Simulation summary

Crystal; Symmetry; System; Functional; Remark; Result
Li3BO3; P21/c; O vacancy, site 4e at 0.47 0.14 0.4; r²SCAN with HSE06 band edges; -; emission width at 300 K (electron capture at charge +1) 0.92 eV
zinc blende Ge0.5Si0.5; -; cerium substitutional on silicon (Ce_Si); r²SCAN with HSE06 band edges; -; emission width at 300 K (hole capture at charge 0) 0.29 eV
monoclinic LiC2O2; #12; carbon vacancy (V_C), on the 4i (0.36, 0, 0.33) site; r²SCAN with HSE06 band edges; further charges may be stable; emission width at 300 K (hole capture at charge -1) 0.87 eV
orthorhombic Ga5P3Se3; #25; phosphorus vacancy (V_P), crystallographic site 1c, frac. coords. [0.5, 0, 0.75]; r²SCAN with HSE06 band edges; further charges may be stable; emission width at 300 K (electron capture at charge 0) 0.33 eV